Computed values

Task: estimate the r²SCAN+rVV10 result for CdSr2S3 (Pnma).
Answer: E_b (hydrogenic donor) 35.1 meV, donor Bohr radius 16.4 angstrom and static relative permittivity ε_r screening a point charge 12.6